Q: What does HSE06 give for Ba2InBr5 (space group I4/mcm)?
A: The calculated least direct gap is 4.00 eV.

Q: What does r2SCAN give for Sb₅Te₄ (space group P3̄m1)?
A: The density is 6.30 g/cm³, the energy above competing phases is 49 meV/atom, the cohesive energy is 2.47 eV/atom and the states at Fermi level is 0.32 per eV per atom.

Task: estimate the r2SCAN result for the (010) surface of B33 HfNi (space group Cmcm) (no spin).
Answer: work function 3.97 eV

Q: What does r²SCAN+U+rVV10 give for Ni2PdO3 (space group P-3m1)?
A: The calculated band gap is 1.21 eV.